First-principles data

Compound, Symmetry, Functional, Result
HfVMo2N4, #156, SevenNet-0 (machine-learned potential), unit cell volume (8 atoms) 82.34 Å³; volume per atom 10.29 Å³
CaRhCoP2, #119, r²SCAN, volume of the conventional unit cell 149.9 Å³; number of formula units Z 2